Formula	Space group	Theory	Result
Ba7Al4Bi9	Pmmn	r²SCAN+rVV10	volume of the unit cell 1486 Å³; number of formula units Z 2
Rb2TiClBr5	I4mm	PET-OMAD-S (machine-learned potential)	cell volume (Z = 2) 552.4 Å³
K₂CuVTe₄	#70	r²SCAN+rVV10	unit cell volume (64 atoms) 2081 Å³
TaPt₆Sb	#123	MACE-MPA-0 (machine-learned potential)	volume of the conventional unit cell (8 atoms) 133.7 Å³